First-principles data

Within DFT (r2SCAN), Ta3NaO8 (#72) is found to have a Fröhlich polaron coupling constant αe of conduction-band electrons of 2.68, a large electron polaron binding energy of 200.3 meV, a Fröhlich polaron mass for electrons of 2.221 m0, a Fröhlich αh of 3.20, a large hole polaron binding energy of 244.3 meV and an electronic dielectric constant used for the polaron calculation of 5.18. NbO5As (#85) was studied in DFT (r2SCAN), where its Fröhlich polaron coupling constant αe of conduction-band electrons equals 2.11, its large electron polaron binding energy equals 176.7 meV, its Fröhlich polaron mass for electrons equals 1.363 m0, its Fröhlich αh equals 4.41, its large hole polaron binding energy equals 380.8 meV and its electronic dielectric constant used for the polaron calculation equals 4.07. Sr2SnO4 (strontium orthostannate) (#138) was studied in DFT (r2SCAN), where its Fröhlich polaron coupling constant αe of conduction-band electrons equals 2.04, its large electron polaron binding energy equals 120.4 meV, its Fröhlich polaron mass for electrons equals 0.596 m0, its Fröhlich αh equals 5.05, its large hole polaron binding energy equals 312.7 meV and its mean longitudinal optical phonon energy ħω_LO equals 57 meV. Within r²SCAN+rVV10, CuPN2 (#122) is found to have a Fröhlich polaron coupling constant αe of conduction-band electrons of 0.51, a large electron polaron binding energy of 52.3 meV, a Fröhlich polaron mass for electrons of 0.455 m0, a Fröhlich αh of 1.33 and a large hole polaron binding energy of 138.6 meV.